First-principles data

Q: What does band alignment (HSE06, as a correction to r2SCAN+rVV10) give for the (100) facet of KNbO3 (potassium niobium oxide) [P4mm] (against: water) (remark: about 1.8 eV more on a face of like energy; a learned potential puts a cut that couldn't be used 0.21 J/m² lower)?
A: The OER driving force of photogenerated holes at pH 7 from HSE06 is 0.37 eV.